IrS2 (iridium disulphide) (#227) by r2SCAN → total spin moment per formula unit 0.00 μB
Rb2AgSbTe4 (Fddd) by r2SCAN+rVV10 → total spin moment per formula unit 0.00 μB
1T-stannic selenide by vdW-DF-cx → total spin moment per formula unit 0.00 μB
YRhO3 (#63) by r2SCAN+rVV10 → total spin moment per formula unit 0.00 μB